At the r2SCAN level, rhombohedral Ti6Ta3Au4C6 [R-3m] shows an E_f of -0.8 eV/atom.
At the r2SCAN+rVV10 level, hexagonal Ba4Ta2O9 (0001) covered by cubic V3Sn (111) shows a minimum interfacial distance of 1.90 Å.
At the r2SCAN level, rhombohedral Ca2ZrNi9 [R-3m] shows a Ca atomic magnetic moment μ(Ca) of -0.04 μB and a Zr atomic magnetic moment μ(Zr) of -0.12 μB.
According to PBEsol, Co3Mn3Ge2Te4 [P-6m2] (remark: the magnetic order is undecided) has a largest atomic magnetic moment of 2.38 μB, a magnetic polarization J of 0.10 T, a magnitude of the spin polarisation P at the Fermi energy of 47 % and an energetic preference for ferromagnetism over the lowest-lying alternative ordering of -1 meV per magnetic atom.
At the r2SCAN+rVV10 level, Fm-3m Pb(111) on I4/mmm Pr2O2Te(101) (remark: this method failed a lab check: work of separation) shows a work of separation of 0.63 J m⁻².
According to r2SCAN, hexagonal YPd2Ga [P63/mmc] has a N_4d(EF) of Y in states/(eV·Y atom) of 0.64, a N_4d(EF) of Pd in states/(eV·Pd atom) of 0.17, a N_4s(EF) of Ga in states/(eV·Ga atom) of 0.044 and a N_4p(EF) of Ga in states/(eV·Ga atom) of 0.76.
According to r2SCAN, monoclinic Li3AgPu2Se6 [C2/m] has an effective mass of holes in the b direction of 1.1 mₑ, a mh* (12° from a) of 1.4 mₑ and an effective hole mass along a direction tilted 12° from the normal to the a–b plane of 8.4 mₑ.
According to r2SCAN+rVV10, NaBaCdAs2 [C2/m] has a mean atomic volume of 28 Å3/atom.